Calculated properties

r²SCAN predicts that AlCuLa in C2/m has a resistivity times mean free path along worst axis of 19.0 ×10⁻¹⁶ Ω m². r²SCAN predicts that Sr4Rh in Fdd2 has a resistivity times mean free path along worst axis of 46.1 ×10⁻¹⁶ Ω m². r²SCAN predicts that Hf₃Pt₃Zr₂ in P6₃/mcm has a resistivity times mean free path along worst axis of 44.4 ×10⁻¹⁶ Ω m². r²SCAN predicts that CuIn₃Sn in C2/m has a resistivity times mean free path along worst axis of 14.2 ×10⁻¹⁶ Ω m². r²SCAN predicts that Ag₂PdSr₄ in C2/m has a resistivity times mean free path along worst axis of 40.3 ×10⁻¹⁶ Ω m². r²SCAN predicts that Y2Cu2Bi in P4/mbm has a resistivity times mean free path along worst axis of 41.9 ×10⁻¹⁶ Ω m². r²SCAN gives Ir₈Y₃Zr in R3m a resistivity times mean free path along worst axis of 21.8 ×10⁻¹⁶ Ω m². r²SCAN gives NdRhSi₂ in Cmcm a resistivity times mean free path along worst axis of 32.9 ×10⁻¹⁶ Ω m². r²SCAN gives Al₃CoCu₂Hf₂Zr in Amm2 a resistivity times mean free path along worst axis of 22.4 ×10⁻¹⁶ Ω m². r²SCAN predicts that Ga₂GeTa₅ in I4/mcm has a resistivity times mean free path along worst axis of 22.8 ×10⁻¹⁶ Ω m². r²SCAN gives Mg₂Rh₃Y in P3̄m1 a resistivity times mean free path along worst axis of 14.0 ×10⁻¹⁶ Ω m². r²SCAN gives ZrPd2Pt5 in Fmmm a resistivity times mean free path along worst axis of 13.9 ×10⁻¹⁶ Ω m². r²SCAN predicts that AuCuZr₂ in P4mm has a resistivity times mean free path along worst axis of 15.9 ×10⁻¹⁶ Ω m². r²SCAN gives Ca₃P₂Rh in Pnma a resistivity times mean free path along worst axis of 380 ×10⁻¹⁶ Ω m². r2SCAN+rVV10 predicts that LaSe₂Sr in P4/mmm has a resistivity times mean free path along worst axis of 23.9 ×10⁻¹⁶ Ω m². r2SCAN+rVV10 predicts that NaTl3Sb2Te6 in C2/m has a resistivity times mean free path along worst axis of 48.5 ×10⁻¹⁶ Ω m².